Task: estimate the r2SCAN result for MgSiO3 post-perovskite [Cmcm].
Answer: unit cell volume 162.4 Å³, number of atoms in the cell 20 and volume per atom 8.120 Å³

Task: estimate the r2SCAN result for AlCr3 [P4/mmm, no. 123].
Answer: unit cell volume (4 atoms) 53.40 Å³

Q: What does PBEsol give for La2AsSe [Pmmn]?
A: The unit cell volume (Z = 2) is 223.4 Å³.

Q: What does PBEsol give for W4SiC3 [Fmm2, no. 42]?
A: The unit cell volume is 368.5 Å³ and the number of formula units Z is 4.